{"compound": "hexagonal CsCuCl₃ (cesium copper trichloride)", "space_group": "P6₁22, No. 178", "method": "r²SCAN+rVV10", "density ρ [g/cc]": 3.80, "energy relative to competing phases [meV per atom]": -26, "cohesion energy [eV atom⁻¹]": 3.25}
{"compound": "tetragonal K₂OsCl₄F₂", "space_group": "I4/mmm, No. 139", "method": "r²SCAN+rVV10", "density ρ [g/cc]": 3.68, "energy relative to competing phases [meV per atom]": 1, "cohesion energy [eV atom⁻¹]": 3.77}
{"compound": "Sr7Co2O10", "space_group": "Imm2", "method": "r²SCAN+U", "density ρ [g/cc]": 5.09}
{"compound": "ZrCoGaAl4", "space_group": "P4/mmm", "method": "r2SCAN", "density ρ [g/cc]": 4.91, "cohesion energy [eV atom⁻¹]": 4.44, "Fermi-level density of states [per eV per atom]": 0.275}
{"compound": "tetragonal VZrTiN₃", "space_group": "I4mm, No. 107", "method": "PBEsol", "density ρ [g/cc]": 6.388, "mean NN distance [Å]": 2.054, "unit cell dimension a [Å]": 3.052, "unit-cell parameter c [Å]": 12.95, "average distance from the V site to its 6 nearest neighbors [Å]": 2.155}
{"compound": "tetragonal ordered CaMg₀.₅Cd₀.₅", "space_group": "P4/mmm, No. 123", "method": "r2SCAN", "density ρ [g/cc]": 3.07, "energy relative to competing phases [meV per atom]": 22, "cohesion energy [eV atom⁻¹]": 1.96, "Fermi-level density of states [per eV per atom]": 0.67}
{"compound": "triclinic NaH₂F₃", "space_group": "P1̄, No. 2", "method": "r²SCAN+rVV10", "density ρ [g/cc]": 2.21, "energy relative to competing phases [meV per atom]": 32, "cohesion energy [eV atom⁻¹]": 3.56}
{"compound": "rhombohedral CaY₃H₆", "space_group": "R3̄m, No. 166", "method": "PBE", "density ρ [g/cc]": 3.62, "energy relative to competing phases [meV per atom]": 50, "cohesion energy [eV atom⁻¹]": 3.40, "Fermi-level density of states [per eV per atom]": 0.40}